Simulation summary

Zn₅Rh (space group Cmmm) / r2SCAN / Bader partial charge averaged over Rh sites -0.70 e / Bader partial charge averaged over Zn sites 0.14 e
Ti4Pd2Pt3 (space group C2/m) / r2SCAN / Bader partial charge averaged over Ti sites 1.44 e / Bader partial charge averaged over Pd sites -0.77 e / Bader partial charge averaged over Pt sites -1.40 e
TlAgTiTe3 (space group P21/m) / r2SCAN+rVV10 / Bader partial charge averaged over Tl sites 0.50 e / Bader partial charge averaged over Ag sites 0.04 e / Bader partial charge averaged over Ti sites 1.51 e / Bader partial charge averaged over Te sites -0.68 e
Ir₃RhMn (space group Cm) / r2SCAN / Bader partial charge averaged over Mn sites 0.90 e / Bader partial charge averaged over Rh sites -0.05 e / Bader partial charge averaged over Ir sites -0.28 e
ScAuS₂ (space group C2/c) / r2SCAN / Bader partial charge averaged over Au sites 0.20 e / Bader partial charge averaged over Sc sites 1.88 e / Bader partial charge averaged over S sites -1.04 e
RhZrP (space group Pnma) / r2SCAN / Bader partial charge averaged over Zr sites 1.67 e / Bader partial charge averaged over Rh sites -0.61 e / Bader partial charge averaged over P sites -1.06 e
SnGa₂BaSe₆ (space group C2/c) / r2SCAN+rVV10 / Bader partial charge averaged over Ba sites 1.49 e / Bader partial charge averaged over Ga sites 1.09 e / Bader partial charge averaged over Sn sites 1.27 e / Bader partial charge averaged over Se sites -0.82 e
titanium(II) telluride (TiTe) (space group Pnma) / r2SCAN / Bader partial charge averaged over Ti sites 1.23 e / Bader partial charge averaged over Te sites -1.23 e
HfAg₂I₈ (space group C2/m) / r2SCAN+rVV10 / Bader partial charge averaged over Ag sites 0.33 e / Bader partial charge averaged over Hf sites 2.09 e / Bader partial charge averaged over I sites -0.34 e
KLaTiS4 (space group P21/m) / r2SCAN+rVV10 / Bader partial charge averaged over K sites 0.85 e / Bader partial charge averaged over La sites 1.94 e / Bader partial charge averaged over Ti sites 1.77 e / Bader partial charge averaged over S sites -1.14 e
RhCoBiO₆ (space group P312) / r2SCAN+U / Bader partial charge averaged over Bi sites 2.31 e / Bader partial charge averaged over Co sites 1.57 e / Bader partial charge averaged over Rh sites 1.79 e / Bader partial charge averaged over O sites -0.94 e
MnFrAs (space group P4/nmm) / r2SCAN+rVV10 / Bader partial charge averaged over Fr sites 0.67 e / Bader partial charge averaged over Mn sites 0.81 e / Bader partial charge averaged over As sites -1.48 e